Calculations on orthorhombic AuRh₃Zr₄ [No. 44] with DFT (r2SCAN) yield a unscreened plasma energy of free electrons of 3.74 eV, a least unscreened plasma energy over polarisations of 3.08 eV, a lowest plasmon of 12.51 eV, a sunlight absorbed by an opaque piece of 43 %, a daylight through a 10 nm film of 23 % and a width of hyperbolic range of 0.00 eV. Calculations on tetragonal Ga₃Cu [No. 123] with DFT (r2SCAN) yield a unscreened plasma energy of free electrons of 9.91 eV, a least unscreened plasma energy over polarisations of 8.18 eV, a lowest plasmon of 14.31 eV, a plasmonic quality −ε1/ε2 at 633 nm of 1.7, a sunlight absorbed by an opaque piece of 13 % and a daylight through a 10 nm film of 9 %. Calculations on tetragonal Zn₂Pt₂Y [No. 139] with DFT (r2SCAN) yield a unscreened plasma energy of free electrons of 5.60 eV, a least unscreened plasma energy over polarisations of 5.52 eV, a lowest plasmon of 11.94 eV, a plasmonic quality −ε1/ε2 at 633 nm of 0.29, a sunlight absorbed by an opaque piece of 34 % and a daylight through a 10 nm film of 33 %. With DFT (r2SCAN), we obtain for tetragonal Cu₂SbSe₄ [No. 111] a unscreened plasma energy of free electrons of 2.78 eV, a lowest plasmon of 17.47 eV, a sunlight absorbed by an opaque piece of 68 %, a daylight through a 10 nm film of 61 %, a width of hyperbolic range of 0.00 eV and a mean interband ε2 from 800 to 2500 nm of 8.2. With DFT (r2SCAN), we obtain for Mg5Ag6 [Immm] a unscreened plasma energy of free electrons of 6.77 eV, a least unscreened plasma energy over polarisations of 6.18 eV, a lowest plasmon of 8.03 eV, a plasmonic quality −ε1/ε2 at 633 nm of 1.9, a sunlight absorbed by an opaque piece of 15 % and a daylight through a 10 nm film of 29 %. Calculations on orthorhombic Nb₇Ta₅ [No. 65] with DFT (r2SCAN) yield a unscreened plasma energy of free electrons of 7.55 eV, a least unscreened plasma energy over polarisations of 6.75 eV, a lowest plasmon of 13.59 eV, a plasmonic quality −ε1/ε2 at 633 nm of 0.21, a sunlight absorbed by an opaque piece of 31 % and a daylight through a 10 nm film of 30 %. With DFT (r2SCAN), we obtain for rhombohedral Pt₈Sr₃Ge [No. 160] a unscreened plasma energy of free electrons of 3.37 eV, a least unscreened plasma energy over polarisations of 3.26 eV, a sunlight absorbed by an opaque piece of 43 %, a daylight through a 10 nm film of 23 %, a width of hyperbolic range of 0.00 eV and a mean interband ε2 from 800 to 2500 nm of 31. Calculations on orthorhombic AgLa₂Si₃ [No. 44] with DFT (r2SCAN) yield a unscreened plasma energy of free electrons of 3.26 eV, a least unscreened plasma energy over polarisations of 2.61 eV, a lowest plasmon of 13.33 eV, a sunlight absorbed by an opaque piece of 48 %, a daylight through a 10 nm film of 28 % and a width of hyperbolic range of 0.00 eV. With DFT (r2SCAN), we obtain for monoclinic PdRhBa₂ [No. 11] a unscreened plasma energy of free electrons of 2.95 eV, a least unscreened plasma energy over polarisations of 1.90 eV, a lowest plasmon of 7.13 eV, a sunlight absorbed by an opaque piece of 55 %, a daylight through a 10 nm film of 32 % and a width of hyperbolic range of 0.09 eV. Calculations on cubic CdDy [No. 221] with DFT (r2SCAN) yield a unscreened plasma energy of free electrons of 4.25 eV, a lowest plasmon of 12.42 eV, a sunlight absorbed by an opaque piece of 48 %, a daylight through a 10 nm film of 29 % and a mean interband ε2 from 800 to 2500 nm of 16. With DFT (r2SCAN), we obtain for CoIr2 [P-3m1] a unscreened plasma energy of free electrons of 6.79 eV, a least unscreened plasma energy over polarisations of 4.36 eV, a plasmonic quality −ε1/ε2 at 633 nm of 0.94, a sunlight absorbed by an opaque piece of 22 %, a daylight through a 10 nm film of 14 % and a width of hyperbolic range of 0.00 eV. With DFT (r2SCAN), we obtain for hexagonal Ta₃S₄ [No. 176] a unscreened plasma energy of free electrons of 1.94 eV, a least unscreened plasma energy over polarisations of 0.81 eV, a lowest plasmon of 22.15 eV, a sunlight absorbed by an opaque piece of 58 %, a daylight through a 10 nm film of 35 % and a width of hyperbolic range of 0.07 eV.